monoclinic Nb2WCu2Al4 [Cm] was studied in SG4, where its cell volume V equals 266.8 Å³, its number of atoms in the cell equals 18 and its volume per atom equals 14.82 Å³.

Within r²SCAN, orthorhombic CuSnSbS4 [Imma] is found to have a conventional cell volume (28 atoms) of 611.2 Å³.

rhombohedral Li3N [R-3m] was studied in r²SCAN, where its unit cell volume (hexagonal axes, Z = 9) equals 321.1 Å³.

Ba6Pb10Zr5O16S10 [I4/mmm] was studied in r²SCAN, where its unit cell volume (Z = 2) equals 1900 Å³ and its volume per atom equals 20.21 Å³.

Within GGA-PBE, tetragonal Ta2ReB2 [P4/mbm] is found to have a unit cell volume (Z = 2) of 120.5 Å³.

cubic LiYPtPb [F-43m] was studied in LDA, where its cell volume V equals 297.0 Å³ and its number of formula units Z equals 4.

Within r²SCAN, cubic HfTi3Ir4GeSb3 [P-43m] is found to have a conventional cell volume (Z = 1) of 230.3 Å³.

Within r²SCANh, rhombohedral ordered Sn0.5Si0.5NbP3O12 [R3] is found to have a unit-cell volume (hexagonal axes) of 1343 Å³ and a number of atoms in the cell of 102.